DFT results

Tm2Au2In (100) surface (space group P4/mbm, no. 127), In termination above Au and, on the other side, Au termination above Tm by r2SCAN → average surface energy 1.27 J m-2, mean direction-averaged surface stress (tensile positive) 1.8 N/m